MgO4Sn3 (I4mm), using the CdSn3O4 cell parameters by rVV10 -> effective mass of electrons 0.35 m0
Mo2S2SeTe (Cm), sheet, 2 layers by r²SCAN+D3(BJ) -> effective mass of electrons 0.55 m0
BaCd2La4O10Sr (I422) by r²SCAN+D3(BJ)-ATM -> effective mass of electrons 0.98 m0
Cl4F2In2Nb (C2/m) by r²SCAN+rVV10 -> effective mass of electrons 20.00 m0
Mg3STe6Zn4 (R3m) by GGA-PBEsol -> effective mass of electrons 0.12 m0
C6H10S2 (P21/c) by r²SCAN+D3(BJ) (remark: doubtful) -> effective mass of electrons 0.83 m0
Bi4Li2Mg2Sr3 (P-3m1) by r²SCAN+rVV10 -> effective mass of electrons 0.34 m0
CsZnPuSe3 (Cmcm) by r²SCAN+rVV10 -> effective mass of electrons 4.30 m0
Ba2Cl6LiNa (P21/c) by r²SCAN+rVV10 -> effective mass of electrons 2.70 m0
L21 Fe2SiTi by r²SCAN -> effective mass of electrons 1.90 m0
LiO4ScTi (Imma) by r²SCAN -> effective mass of electrons 1.20 m0
cubic CsPbBr3 (Pm-3m), -4.5% uniaxial strain along [001], other dimensions held by GGA-PBEsol -> effective mass of electrons 0.17 m0
double perovskite Ca2MgO6Te by r²SCAN -> effective mass of electrons 0.60 m0
GeMg2Sb4Si (I-4) by TM -> effective mass of electrons 0.37 m0
GeHfO3 (P21/m) by GGA-PBEsol (remark: doubtful) -> effective mass of electrons 0.83 m0
Ca2HfO6Sn (C2/m) by GGA-PBEsol -> effective mass of electrons 0.53 m0